r²SCAN+rVV10 gives triclinic BiAuS₂ (P1) an energy above the ground-state hull of 83 meV/atom, a cohesion energy of 3.35 eV/atom, a crystallographic density Dx of 7.88 g/cm3 and a ΔHf (incl. SOC) of -0.150 eV/atom.